Simulation summary

compound, symmetry, case, method, result, experimental value
Ba₄Nb₃O₁₀ (barium niobium oxide), I4/mmm, -, r2SCAN meta-GGA, vibrational entropy (50 K) 31 J/(mol K); vibrational entropy (100 K) 110 J/(mol K); vibrational entropy (200 K) 269 J/(mol K); vibrational entropy (298 K) 398 J/(mol K); vibrational entropy (600 K) 665 J/(mol K); vibrational entropy (1000 K) 876 J/(mol K), -
NbAl₆ intermetallic, C2/m, -, PBEsol+DMFT, electronic heat capacity coefficient γ 8.211 mJ/(mol K²), -
Nb₃W₄Mo₄ intermetallic, -, "thin (100)-oriented layer, ~14 Å thick, indexed on the ordered crystal's axes, outermost W replaced by Ta", PBEsol+DMFT, electronic heat capacity coefficient γ 23.02 mJ/(mol K²), -
CoNiPt intermetallic, I4mm, -, r2SCAN meta-GGA, energy above hull 59 meV/atom; cohesive energy 5.08 eV/atom; states at Fermi level 0.74 per eV per atom; unenhanced Sommerfeld coefficient 5.28 mJ/(mol K²); density 13.93 g/cm³; formation energy with spin-orbit coupling -0.057 eV/atom, -
YV6Sn2Ge4, P6/mmm, -, r2SCAN meta-GGA, energy above hull 71 meV/atom; cohesive energy 4.56 eV/atom; states at Fermi level 0.26 per eV per atom; unenhanced Sommerfeld coefficient 8.1 mJ/(mol K²); density 7.16 g/cm³; formation energy with spin-orbit coupling -0.392 eV/atom, -
Na₃LaPa₂Te₆ (sodium lanthanum protactinium telluride), C2/m, -, r2SCAN+rVV10, energy above hull 35 meV/atom; cohesive energy 4.27 eV/atom; states at Fermi level 0.48 per eV per atom; unenhanced Sommerfeld coefficient 13.7 mJ/(mol K²); density 6.12 g/cm³; formation energy with spin-orbit coupling -1.225 eV/atom, -
La₂Rh₃Bi₅ intermetallic, Cmc2₁, -, r2SCAN+rVV10, energy above hull 35 meV/atom; cohesive energy 4.47 eV/atom; states at Fermi level 0.39 per eV per atom; unenhanced Sommerfeld coefficient 9.2 mJ/(mol K²); density 11.11 g/cm³; formation energy with spin-orbit coupling -0.567 eV/atom, -
Sr₂Pd₃Sb₃ (strontium palladium antimonide), Immm, -, r2SCAN+rVV10, energy above hull 7 meV/atom; cohesive energy 4.09 eV/atom; states at Fermi level 0.28 per eV per atom; unenhanced Sommerfeld coefficient 5.28 mJ/(mol K²); density 7.25 g/cm³; formation energy with spin-orbit coupling -0.881 eV/atom, -
perovskite ScVO₃, -, -, r2SCAN+U, isochoric heat capacity (50 K) 7.5 J/(mol K); isochoric heat capacity (100 K) 30.5 J/(mol K); isochoric heat capacity (200 K) 71.5 J/(mol K); isochoric heat capacity (298 K) 94.0 J/(mol K); isochoric heat capacity (600 K) 115.5 J/(mol K); isochoric heat capacity (1000 K) 121.0 J/(mol K), -
CaIn(BO₃)₂, R3̄, -, r2SCAN meta-GGA, energy above hull 107 meV/atom; cohesive energy 5.81 eV/atom; states at Fermi level 0.27 per eV per atom; unenhanced Sommerfeld coefficient 6.3 mJ/(mol K²); density 3.92 g/cm³, -
SeO₂, P2₁2₁2₁, -, r2SCAN meta-GGA, lowest optical phonon at the zone centre (negative if imaginary) 46.65 cm⁻¹; mean linear thermal expansion coefficient at 300 K 35.67 10⁻⁶/K; mean Grüneisen parameter at 300 K 0.917; heat capacity at constant pressure at 300 K 58.80 J/(mol K); entropy at 298.15 K 70.71 J/(mol K), "SeO2 (tetragonal, P42/mbc): heat capacity 58.1 J/(mol K) (298.15 K), standard entropy 66.7 J/(mol K) (298 K)"
PdNi₄Zn₅ intermetallic, P4/mmm, -, PBEsol+DMFT, electronic heat capacity coefficient γ 11.40 mJ/(mol K²), -